Computed values

Task: estimate the r2SCAN+U result for ZnSnVF6 (P-31c).
Answer: electron effective mass 0.64 m_0

Task: estimate the r2SCAN meta-GGA result for monoclinic Sc6SiTe3Se2 (C2/m, #12).
Answer: lightness (L*) 63, redness (a*) -1, b* value 2 and chroma in the CIE L*a*b* colour space 2

Q: What does r2SCAN with spin–orbit coupling give for electrons as charge carriers in orthorhombic RbLi2(NH2)3 (Cmcm, #63)?
A: The thermoelectric power (TEP) at 600 K with doping of 1e+18 per cubic centimetre is -492 uV/K, the thermoelectric power (TEP) at 600 K with doping of 1e+19 per cubic centimetre is -296 uV/K and the thermoelectric power (TEP) at 600 K with doping of 1e+20 per cubic centimetre is -123 uV/K.

Q: What does r2SCAN meta-GGA give for Sc2MgZn16 (R3m)?
A: The 450 nm reflectance is 65 %, the 550 nm reflectance is 60 %, the 633 nm reflectance is 58 % and the 650 nm reflectance is 58 %.